Calculated properties

Q: What does an optimally tuned hybrid (PBE-based) give for Sn3Bi2Se6 (space group R-3m)?
A: The tuned amount of Fock exchange in the short range is 20.8 % and the WF spread Ω for the orbital used to tune the hybrid is 4.38 Å².

Q: What does an optimally tuned hybrid (PBE-based) give for TaBi3O7 (space group P-1)?
A: The tuned amount of Fock exchange in the short range is 20.5 % and the WF spread Ω for the orbital used to tune the hybrid is 1.26 Å².

Task: estimate the an optimally tuned hybrid (PBE-based) result for otavite (cadmium carbonate).
Answer: tuned amount of Fock exchange in the short range 31.7 % and WF spread Ω for the orbital used to tune the hybrid 2.27 Å²

Task: estimate the an optimally tuned hybrid (PBE-based) result for monoclinic copper germanium sulfide (space group Cc).
Answer: tuned amount of Fock exchange in the short range 23.7 % and WF spread Ω for the orbital used to tune the hybrid 3.31 Å²

Task: estimate the an optimally tuned hybrid (PBE-based) result for rock-salt CaTe (space group Fm-3m).
Answer: tuned amount of Fock exchange in the short range 39.5 % and WF spread Ω for the orbital used to tune the hybrid 2.99 Å²

Q: What does an optimally tuned hybrid (PBE-based) give for Al72O71N24S (space group Cm)?
A: The tuned amount of Fock exchange in the short range is 32.5 % and the WF spread Ω for the orbital used to tune the hybrid is 1.22 Å².